When non-crystalline Zr23.4La15.6O42.7N18.3 is calculated with r2SCAN+rVV10 (remark: a learned potential made the glass), the vibrational entropy at 300 K is 2.67 k_B per atom and the zero-point energy is 60.3 meV/atom.

We ran r2SCAN+rVV10 on non-crystalline Te-Ge-Sb-Se (13 at.% Ge, 9 at.% Sb and 7 at.% Se, balance Te) (remark: a learned potential made the glass) and found that its vibrational entropy at 300 K is 5.92 k_B per atom and its zero-point energy is 18.8 meV/atom.